Calculated properties

crystal	space group	case	theory	remark	surface formation energy [J m⁻²]	measured
ScTaFe4	No. 187	(10-10)-oriented surface	r2SCAN	-	2.42	-
ordered Ta0.5Nb0.5As	No. 44	(110)-oriented surface	r2SCAN+rVV10	-	2.33	-
SmCuP2	No. 139	(105)-oriented surface	r2SCAN	-	1.00	-
Pd2InAs	No. 14	(210)-oriented surface	r2SCAN	-	0.92	-
Ca4IrAlSi2	No. 140	(110)-oriented surface	r2SCAN	-	0.89	-
YNiGa	No. 62	(210)-oriented surface, without spin polarization	r2SCAN+rVV10	-	1.60	-
Sc7P3	No. 186	(11-21)-oriented surface	r2SCAN	-	1.39	-
ZrTaSi	I4/mmm	(001) surface, 14.6 Å film	r2SCAN+SOC	-	1.85	-
CaO	Pm-3m	(310) surface	r2SCAN+rVV10	perhaps lowered by a distortion	0.92	CaO (Fm-3m): mean surface energy 1.31 J/m² (heat of solution)
Ag2Cu7	No. 71	(110)-oriented surface, 8.4 Å thick	EAM (force field)	-	1.12	-
KC6HO4Cl2·2H2O	No. 14	(100)-oriented surface, terminated by a half-occupied layer of H over O	r2SCAN+rVV10	-	0.21	-
Bi6RuO12	No. 2	(01-1)-oriented surface, terminated by Bi over O and O	r2SCAN	-	0.31	-
Y4Rh9Si5	No. 166	(10-17)-oriented surface	r2SCAN	-	1.79	-
Nd2C2S	No. 15	(31-1)-oriented surface	r2SCAN	-	0.61	-
CuGeON	Pmc21	(100) surface	r2SCAN	-	1.55	-
Cs2PdH2	No. 58	(001)-oriented surface, 13.6 Å thick	optB88-vdW	doubtful: it includes the strain energy of another functional's geometry	0.30	-
ordered In0.2Ga0.8As0.8Sb0.2	No. 8	(010)-oriented surface, 4.1 Å thick	PBEsol	-	0.50	-
strontium dialuminate (SrAl4O7)	No. 15	(100)-oriented surface	r2SCAN	-	1.23	-
Sr4Nb5O15	No. 12	(20-1)-oriented surface	r2SCAN	-	1.32	-
MgZrAg	No. 129	(100)-oriented surface, 11.5 Å thick	HSE06	doubtful: it includes the strain energy of another functional's geometry	1.41	-
Rb2PtH6	No. 225	(110)-oriented surface, 8.9 Å thick	HSE06	-	0.19	-
YAu2Al2	No. 139	(100)-oriented surface, 6.1 Å thick	PBEsol	-	1.48	-
MgRuO4	P2/c	(010) surface, ending in 4 O over 2 Ru	r2SCAN	-	0.78	-
KZnP	No. 194	(11-22)-oriented surface	r2SCAN	-	0.57	-